Computed values

## V2MoIn [P4/mmm]
r2SCAN results
number of 5p electrons per indium atom in filled states: 2.5
centroid of the occupied In 5p PDOS (EF = 0): -3.15 eV

## RuPd [P4/nmm]
r2SCAN results
B0: 236 GPa

## Er3CuSiS7 [P63]
r2SCAN results
largest linear electro-optic coefficient: 1.35 pm/V
largest product of the cubed refractive index and the Pockels coefficient: 23.4 pm/V
max. EO figure of merit n³r/εr (εr parallel to the field): 1.43 pm/V

## Y2AlGe2 [P4/mbm]
r2SCAN results
E_f: -0.80 eV per atom